First-principles data

HSE06 with spin–orbit coupling run on CdS1−xTex (x = 0.0625)/In0.3125Ga0.6875As0.9375Sb0.0625 interface on a (110) InP substrate (remark: this method failed a lab check: barrier for electrons) finished: electron barrier from the first layer into the second = -0.063 eV